Computed values

Formula, Space group, Theory, Remark, Total magnetic moment per formula unit [μB]
Ta-Ru-Zn compound TaRu2Zn, Fm-3m, DFT (r2SCAN), -, 0.00
scandium cobalt germanide Sc2Co2Ge, C2/c, DFT (r2SCAN), -, 0.00
NiAs-type chromium monotelluride, P63/mmc, LAK, -, 4.0
Sr-Au compound Sr7Au3, P63mc, DFT (r2SCAN), -, 0.00
bismuth rhodium sulfide BiRhS, P213, hybrid DFT (HSE06), -, 0.00
copper stannate, Cc, r2SCAN+rVV10, -, 0.00
nickel cadmium antimonide Ni6CdSb, P4/mmm, DFT (r2SCAN), the magnetic order is undecided, 0.00
titanium niobium nitride Ti7NbN8, R-3m, DFT (r2SCAN), -, 0.00
Cs3RuO4, I4/mmm, TM, another spin order may be lower, 1.00
magnesium vanadium oxide Mg2V4O9, C2/c, DFT (r2SCAN), -, 6.0
barium hafnium tungsten oxide Ba2HfWO6, Fm-3m, DFT (r2SCAN), -, 0.00
V-Ni-Cu-Zn compound V3Ni9Cu2Zn2, P21/m, DFT (r2SCAN), the magnetic order is undecided, 0.00